Computed values

BiSbO3(100) [Pnnm], Bi-terminated, with Sb beneath, from the bulk band edges by HSE06 -> E_vac − E_CBM 1.6 eV
DyZrSb [I4/mmm] by r2SCAN+rVV10 -> electric field gradient (EFG) Vzz at zirconium nuclei 1.10 ×10²¹ V/m², ηQ(Zr) 0.76, magnitude of the Zr quadrupole coupling constant 4.67 MHz, maximum zirconium nuclear quadrupole resonance (NQR) frequency 1.28 MHz, electric field gradient (EFG) Vzz at antimony nuclei 2.23 ×10²¹ V/m², ηQ(Sb) 0.03
Pb5Se4Te [I4/mmm], (110) surface, 12.4 Å film by WC -> theoretical Eg (direct) 0.803 eV
Na2HgSnS2Te2 [Fmm2], +1.5% uniaxial strain along [001] by HSE06 -> unit-cell parameter a 8.332 Å, cell length b 8.935 Å, unit-cell parameter c 14.03 Å, density 4.352 g/cm3, mean nearest-neighbor separation 2.615 Å, distance from sodium to the closest atom in its first coordination shell 2.745 Å
MgVNi14 [P4/mmm] by r2SCAN -> electric field gradient (EFG) Vzz at magnesium nuclei 0.09 ×10²¹ V/m², ηQ(Mg) 0.00, magnitude of the Mg quadrupole coupling constant 0.441 MHz, maximum magnesium nuclear quadrupole resonance (NQR) frequency 0.132 MHz, electric field gradient (EFG) Vzz at vanadium nuclei -0.89 ×10²¹ V/m², ηQ(V) 0.00
PbSnO3/PbZrO3 on NdScO3(001) by a dielectric-dependent hybrid with spin–orbit coupling -> Ev(PbSnO3) - Ev(PbZrO3) -0.297 eV, theoretical Eg(PbSnO3) 3.064 eV, theoretical Eg(PbZrO3) 3.316 eV
BaAcAg4 [P6/mmm] by r2SCAN -> Im ε_inter at ħω = 3 eV 5.2, Im ε_inter at ħω = 5 eV 3.6
ordered Hg0.2Zn0.8Te [R3m], +1% uniaxial deformation along [0001] by r2SCAN -> average electron effective mass 0.08 m0
CaHOAt [C2/m] by r2SCAN -> heat of formation -2.0 eV/atom
Ru2CoMo [P4/mmm] by r2SCAN -> average partial charge on molybdenum by Bader partitioning 0.82 e, average partial charge on cobalt by Bader partitioning -0.06 e, average partial charge on ruthenium by Bader partitioning -0.38 e
matlockite-type BaHBr, calculated at 300 K by r2SCAN+rVV10 -> wavenumber below which vibrational modes carry 50% of the heat current 57 cm-1, wavenumber below which vibrational modes carry 90% of the heat current 98 cm-1
CuNi2Co [R-3m] by r2SCAN -> Drude plasma frequency 7.07 eV, √⟨v_F²⟩ 5.01 ×10⁵ m/s, ρ·λ 5.96 ×10⁻¹⁶ Ω m², minimum unscreened plasma frequency 6.20 eV, largest principal plasma frequency 7.46 eV, resistivity scaling figure of merit ρλ for the best axis 4.98 ×10⁻¹⁶ Ω m²
Sr2H2S [P-3m1] by r2SCAN -> energy above the convex hull 24 meV per atom, energy of cohesion 3.60 eV/atom, density 3.28 g/cm3
MnBaF5 [P2_12_12_1] by r2SCAN+U -> Mn–F nearest-neighbor distance 1.84 Å, Ba–F nearest-neighbor distance 2.63 Å
Sb2SeS2 [Pnma], selenium vacancy defect, in the growth environment that most promotes this defect by r2SCAN+rVV10 with HSE06 band edges (remark: further charges may be stable; By its imaginary polar vibration the perfect crystal would distort at 0 K, and these numbers are for the undistorted form) -> charge-state +2 formation energy (EF at the VB maximum) 0.59 eV, charge-state +1 formation energy (EF at the VB maximum) 0.91 eV, charge-state 0 formation energy (EF at the VB maximum) 0.93 eV
NaCsO2Cl [Cm] by r2SCAN -> average nearest-neighbor distance at the 7-coordinate Na site 2.694 Å
Ti2Mo2C3 [C2/m] by r2SCAN -> real part of the dielectric function at 633 nm 0.10, imaginary part of the dielectric function at 633 nm 24
Pnma NiGe(011) deposited on I4/mmm Bi2O2Se(112) by r2SCAN+rVV10 -> shortest nearest-neighbour distance across the interface 1.85 Å
Ta2La2SrN6 [I4/mmm] by r2SCAN -> ε_inf 9.14, lattice contribution to the static dielectric constant 55.1, RI 3.02, refractive index anisotropy (Δn) 0.527, optical reflectivity at photon energies below Eg 0.253, high-frequency polarizability α∞ 29.6 Å³ per formula unit
Bi2PdNi [P-3m1] by r2SCAN (remark: metallic, and in good metals electrons carry most of the heat) -> ratio of bulk to shear moduli (K/G) 3.19, longitudinal speed of sound 3.51 km s⁻¹, shear wave velocity 1.65 km s⁻¹, Debye velocity 1.85 km s⁻¹, θD 200 K, amorphous limit of the lattice thermal conductivity 0.50 W/mK
B1 NaF by PBEsol -> unit-cell parameter a 4.628 Å [experimental value: a = 4.63 Å (298 K)]
NpAg2Cs2Te4 [C2/m] by HSE06 -> theoretical minimum direct band gap 0.91 eV
Al0.55Si0.45O1.07N0.44 glass by r2SCAN+rVV10 (remark: a learned potential made the glass) -> harmonic specific heat at 500 K 0.988 J/g·K, harmonic specific heat at 600 K 1.05 J/g·K
Y4RhPt3 [Pmm2] by r2SCAN -> mean imaginary dielectric constant ε₂ due to interband transitions at wavelengths of 800 to 2500 nm 22
Pd2Ca3Ge7 [Cmmm] by r2SCAN -> electric field gradient (EFG) Vzz at palladium nuclei -3.54 ×10²¹ V/m², ηQ(Pd) 0.05, magnitude of the Pd quadrupole coupling constant 56.5 MHz, maximum palladium nuclear quadrupole resonance (NQR) frequency 17.0 MHz
CoNi2Zn [P4/mmm] by r2SCAN -> rigidity modulus 87 GPa, Young's modulus (Y) 226 GPa
C11H20AuClN2 [C2/c] by r2SCAN+rVV10 -> electron DOS effective mass 12 m0, NC (300 K) 1e+21 cm⁻³, E_CB2 − E_CB1 0.00 eV, effective hole mass 14 m0, DOS effective mass m*_DOS (holes) 8.4 m0, Nv at 300 K 6.1e+20 cm⁻³
In5Ir2Ba [Immm] by r2SCAN -> heat of formation -0.4 eV/atom
chalcopyrite CuBS2, biaxially strained by +3% in the (110) plane by r2SCAN (remark: without LO-TO splitting) -> top zone-centre optical mode 636 cm-1
Cu2O3 [Fdd2] by r2SCAN -> V/N 10 Å³ per atom
In8Ni3Mg4 [P-4m2] by r2SCAN -> Im ε_inter at ħω = 0.5 eV 168, Im ε_inter at ħω = 0.75 eV 79, Im ε_inter at ħω = 1 eV 49, Im ε_inter at ħω = 1.25 eV 32, Im ε_inter at ħω = 1.5 eV 25, Im ε_inter at ħω = 2 eV 16
Al2ZnIr2NiHf3 [Amm2] by r2SCAN -> mean Hf Bader volume 13.3 Å³, mean Ni Bader volume 21.8 Å³, mean Ir Bader volume 26.7 Å³, mean Zn Bader volume 14.7 Å³, mean Al Bader volume 8.6 Å³